alpha-AlNaO2, evaluated at temperature T = 300 K by r²SCAN => phononic part of the thermal conductivity for heat flow along the crystallographic a axis 28 W/mK, lattice thermal conductivity along the b axis 28 W/mK, lattice thermal conductivity along [001] 13 W/mK
RhSb3S8 [R-3m], at 600 K by r2SCAN+rVV10 (remark: metallic, and in good metals electrons carry most of the heat; the lattice part leaves out scattering by electrons, so may be too high) => phononic part of the thermal conductivity 2.9 W/mK, isotopically pure lattice thermal conductivity 2.9 W/mK, κph with boundary scattering for 100 nm grains 2.2 W/mK, lattice thermal diffusivity (D_lat) 1.6 mm²/s, ρc_v 1.84 MJ/(m³ K), heat-capacity-weighted anharmonic linewidth (% of frequency) 3.9
MgCa2N2 [P2_1/c], evaluated at temperature T = 300 K by r²SCAN => phononic part of the thermal conductivity for heat flow along the crystallographic a axis 5.7 W/mK, lattice thermal conductivity along the b axis 7.2 W/mK, lattice thermal conductivity along [001] 7.6 W/mK
In4AsP3 [Amm2], evaluated at temperature T = 300 K by r2SCAN+rVV10 => phononic part of the thermal conductivity 34 W/mK, isotopically pure lattice thermal conductivity 34 W/mK, κph with boundary scattering for 100 nm grains 8.7 W/mK, lattice thermal diffusivity (D_lat) 23 mm²/s, ρc_v 1.45 MJ/(m³ K), heat-capacity-weighted anharmonic linewidth (% of frequency) 0.59
orthorhombic perovskite InBiO3 [Pna2_1], evaluated at temperature T = 300 K by r²SCAN => phononic part of the thermal conductivity 3.1 W/mK, isotopically pure lattice thermal conductivity 3.1 W/mK, κph with boundary scattering for 100 nm grains 2.1 W/mK, lattice thermal diffusivity (D_lat) 1.3 mm²/s, ρc_v 2.46 MJ/(m³ K), heat-capacity-weighted anharmonic linewidth (% of frequency) 4.0
AlZn2AgO4 [I-42m], evaluated at temperature T = 600 K by r²SCAN => phononic part of the thermal conductivity for heat flow along the crystallographic a axis 2.1 W/mK, lattice thermal conductivity along the b axis 2.1 W/mK, lattice thermal conductivity along [001] 1.7 W/mK
Cu4TiS4 [I-42m], at 300 K by r²SCAN => phononic part of the thermal conductivity 3.6 W/mK, isotopically pure lattice thermal conductivity 3.7 W/mK, κph with boundary scattering for 100 nm grains 2.0 W/mK, lattice thermal diffusivity (D_lat) 1.7 mm²/s, ρc_v 2.18 MJ/(m³ K), heat-capacity-weighted anharmonic linewidth (% of frequency) 3.2
CuBiO2 [P2_1/m], evaluated at temperature T = 600 K by r2SCAN+rVV10 => phononic part of the thermal conductivity for heat flow along the crystallographic a axis 2.9 W/mK, lattice thermal conductivity along the b axis 3.3 W/mK, lattice thermal conductivity along [001] 2.0 W/mK
WCu2O4 [P-1], evaluated at temperature T = 300 K by r²SCAN => phononic part of the thermal conductivity 1.2 W/mK, isotopically pure lattice thermal conductivity 1.2 W/mK, κph with boundary scattering for 100 nm grains 1.1 W/mK, lattice thermal diffusivity (D_lat) 0.47 mm²/s, ρc_v 2.57 MJ/(m³ K)
La3NiAlS7 [P63], at 600 K by r²SCAN => phononic part of the thermal conductivity 1.0 W/mK, isotopically pure lattice thermal conductivity 1.0 W/mK, κph with boundary scattering for 100 nm grains 0.85 W/mK, lattice thermal diffusivity (D_lat) 0.57 mm²/s, ρc_v 1.78 MJ/(m³ K), heat-capacity-weighted anharmonic linewidth (% of frequency) 5.2
SrLiSb [Pnma], evaluated at temperature T = 600 K by r2SCAN+rVV10 => phononic part of the thermal conductivity for heat flow along the crystallographic a axis 1.5 W/mK, lattice thermal conductivity along the b axis 1.9 W/mK, lattice thermal conductivity along [001] 1.2 W/mK
Au2BaSiS4 [I222], evaluated at temperature T = 300 K by r2SCAN+rVV10 => phononic part of the thermal conductivity 1.6 W/mK, isotopically pure lattice thermal conductivity 1.6 W/mK, κph with boundary scattering for 100 nm grains 1.2 W/mK, lattice thermal diffusivity (D_lat) 1.0 mm²/s, ρc_v 1.54 MJ/(m³ K), heat-capacity-weighted anharmonic linewidth (% of frequency) 2.7